Calculated properties

Within r2SCAN, SrCaSn4 intermetallic (F-43m, cubic) is found to have an absorptive part of the interband relative permittivity at 3 eV of 10 and an absorptive part of the interband relative permittivity at 5 eV of 5.0.
Within r2SCAN, yttrium rhodium iridium boride (YRhIr2B2) (Cmmm, orthorhombic) is found to have an absorptive part of the interband relative permittivity at 3 eV of 15 and an absorptive part of the interband relative permittivity at 5 eV of 9.2.
Nb5Au2 intermetallic (I4/mmm, tetragonal) was studied in r2SCAN, where its absorptive part of the interband relative permittivity at 0.5 eV equals 87, its absorptive part of the interband relative permittivity at 0.75 eV equals 37, its absorptive part of the interband relative permittivity at 1 eV equals 32, its absorptive part of the interband relative permittivity at 1.25 eV equals 34, its absorptive part of the interband relative permittivity at 1.5 eV equals 29 and its absorptive part of the interband relative permittivity at 2 eV equals 25.
Within r2SCAN, zirconium rhodium telluride (Zr6RhTe2) (P-62m, hexagonal) is found to have an absorptive part of the interband relative permittivity at 3 eV of 14 and an absorptive part of the interband relative permittivity at 5 eV of 8.1.